Calculated properties

amorphous Te43Ge30Se17P10
functional: r2SCAN with HSE06's shift
remark: a learned potential made the glass; this method failed a lab check: Tauc gap, between like materials
theoretical Tauc gap: 0.649 eV

amorphous B0.38Ca0.33Al0.29O0.61N0.48
functional: r2SCAN with HSE06's shift
remark: a learned potential made the glass
theoretical Tauc gap: 4.731 eV
refractive index n at λ = 633 nm: 1.799

amorphous La2O3-HfO2 (42.9 mol% La2O3, balance HfO2)
functional: r2SCAN with HSE06's shift
remark: a learned potential made the glass
theoretical Tauc gap: 5.23 eV
refractive index n at λ = 633 nm: 2.056

amorphous Al2O3-SiO2-B2O3-CaO (28.4 mol% CaO, 19.6 mol% Al2O3 and 15.5 mol% B2O3, balance SiO2)
functional: r2SCAN with HSE06's shift
remark: a learned potential made the glass
theoretical Tauc gap: 6.560 eV
refractive index n at λ = 633 nm: 1.571

amorphous TiO2-HfO2 (44 mol% HfO2, balance TiO2)
functional: r2SCAN with HSE06's shift
remark: a learned potential made the glass
theoretical Tauc gap: 4.189 eV
refractive index n at λ = 633 nm: 2.269

amorphous HfO2-Al2O3-ZrO2-Ta2O5 (18.2 mol% ZrO2, 9.1 mol% Al2O3 and 4.5 mol% Ta2O5, balance HfO2)
functional: r2SCAN with HSE06's shift
remark: a learned potential made the glass
theoretical Tauc gap: 5.15 eV
refractive index n at λ = 633 nm: 2.067

amorphous Ga27Te59Se14
functional: r2SCAN with HSE06's shift
remark: a learned potential made the glass; this method failed a lab check: Tauc gap, between like materials
theoretical Tauc gap: 0.955 eV

amorphous SiO2-doped Ta2O5 (18.2 mol% SiO2)
functional: r2SCAN with HSE06's shift
remark: a learned potential made the glass
theoretical Tauc gap: 4.754 eV
refractive index n at λ = 633 nm: 2.048

amorphous Te66Ge25Se9
functional: r2SCAN with HSE06's shift
remark: a learned potential made the glass; this method failed a lab check: Tauc gap, between like materials
theoretical Tauc gap: 0.693 eV

amorphous Zr71Bi29 oxide
functional: r2SCAN with HSE06's shift
remark: a learned potential made the glass
theoretical Tauc gap: 3.80 eV
refractive index n at λ = 633 nm: 2.305

amorphous Zr57Hf43 oxynitride with 35% N
functional: r2SCAN with HSE06's shift
remark: a learned potential made the glass
theoretical Tauc gap: 3.396 eV
refractive index n at λ = 633 nm: 2.441